Formula & Space group & Theory & Result \\
\hline
Be1 Cd1 S2 & Pna2$_1$, no. 33 & r²SCAN shifted to the HSE06 gap & refractive index n$_a$ at 589 nm 2.34; refractive index along the b axis at 589 nm 2.40; refractive index n$_c$ at 589 nm 2.39 \\
MnSnOCl2 & Cmcm & r²SCAN+U+rVV10 shifted to the HSE06 gap & refractive index n$_a$ at 589 nm 2.22; refractive index along the b axis at 589 nm 2.11; refractive index n$_c$ at 589 nm 2.23 \\
Br3 Cs2 F1 Pb1 & Immm, no. 71 & r²SCAN+rVV10 shifted to the HSE06 gap & refractive index n$_a$ at 589 nm 1.74; refractive index along the b axis at 589 nm 2.04; refractive index n$_c$ at 589 nm 1.91 \\
In3CrF6 & P4/mnc & r²SCAN+U shifted to the HSE06 gap & index of refraction at 589 nm for light polarized perpendicular to the c-axis 2.15; refractive index n$_c$ at 589 nm 2.17 \\